First-principles data

According to r2SCAN, a neutral O vacancy in Sr3ScRhO6 (space group R-3c) (O-rich) has a unrelaxed formation energy of 5.39 eV and a change of net moment of 0.0 μB.
At the r2SCAN+rVV10 level, a TiSb2 (101) (I4/mcm)/Pd7Se4 (010) (P2_12_12) junction shows a shortest distance across of 2.45 Å and a contact potential of -0.538 eV.